Task: estimate the r²SCAN result for SrIn (Fdd2).
Answer: shear modulus 20.0 GPa, Young's modulus 48.9 GPa, Poisson ratio 0.23, density 4.88 g/cm³, hydrostatic bulk modulus 29.4 GPa and universal anisotropy index 0.66

Task: estimate the r²SCAN result for Zr2Pd3In (P-3m1).
Answer: reflectance (450 nm) 39 %, reflectance (550 nm) 40 %, reflectance (633 nm) 47 % and reflectance (650 nm) 48 %

Q: What does r²SCAN give for calcite CaCO3 (R-3c) (+0.75% biaxial strain in the (10-10) plane)?
A: The lowest optical phonon at the zone centre (negative if imaginary) is 98.16 cm⁻¹, the mean lattice thermal conductivity at 300 K is 3.087 W/(m K), the lattice thermal conductivity across the c axis at 300 K is 3.044 W/(m K), the lattice thermal conductivity along the c axis at 300 K is 3.172 W/(m K) and the mean lattice thermal conductivity at 300 K with a single isotope of each element is 3.099 W/(m K).
As measured, unstrained CaCO3 (R-3c) has a thermal conductivity of 4.6 W/(m K) (single crystal, in the basal plane, at 273 or 293 K). As measured, unstrained CaCO3 (calcite, R-3c) has a thermal conductivity of 3.6 W/(m K) and a thermal conductivity of 5.4 W/(m K) (along c, 300 K).

Q: What does r2SCAN+rVV10 shifted to the HSE06 gap give for CsPa2Br8 (P-1)?
A: The refractive index at long wavelengths is 1.87, the electronic permittivity is 3.49, the refractive index at 589 nm is 2.02, the birefringence at long wavelengths is 0.145, the birefringence at 589 nm is 0.367 and the onset of direct absorption at 1 per μm is 1.68 eV.

Q: What does r2SCAN+rVV10 give for Li5YS4 (Immm)?
A: The shear modulus is 28 GPa and the Young's modulus is 69 GPa.

Q: What does HSE give for Ti2Se3 (C2/m)?
A: The theoretical least direct gap is 0.59 eV.

Task: estimate the r2SCAN+rVV10 with HSE06 band edges result for a film of Fm-3m SrF2(110) on P63mc InN(11-20), lattice match 3.
Answer: valence offset (film less substrate) -4.08 eV and conduction offset (film less substrate) 4.31 eV

Task: estimate the r²SCAN result for VMoNiIr (Pmmm).
Answer: interband ε2 (3 eV) 27 and interband ε2 (5 eV) 9.9